Calculated properties

- trigonal Bi2Cs3Br9, Sn on the Bi site, Δμ at the growth limit of lowest defect ΔH_f: r²SCAN+rVV10 with HSE06 band edges ΔE_f(q = +1) with the Fermi energy at the VBM -0.81 eV, ΔE_f(q = 0) with the Fermi energy at the VBM 0.20 eV, ΔE_f(q = -1) with the Fermi energy at the VBM 2.05 eV
- Cd2HgMgS4 (space group I-42m), antisite Cd on the Mg sublattice, Δμ at the growth limit of lowest defect ΔH_f: r²SCAN+rVV10 with HSE06 band edges ΔE_f(q = +2) with the Fermi energy at the VBM -0.16 eV, ΔE_f(q = +1) with the Fermi energy at the VBM 0.28 eV, ΔE_f(q = 0) with the Fermi energy at the VBM -0.05 eV